{"compound": "Pd4Cu5Ge", "space_group": "P-1", "method": "r²SCAN", "unscreened intraband plasma energy [eV]": 5.26, "minimum Drude plasma frequency over polarization directions [eV]": 4.30, "plasmonic quality factor −ε1/ε2 at 633 nm": 0.52, "solar energy absorption of an opaque layer [%]": 34, "light transmittance τv of a 10 nm layer [%]": 26, "width of the photon-energy range with hyperbolic dispersion [eV]": 0.00}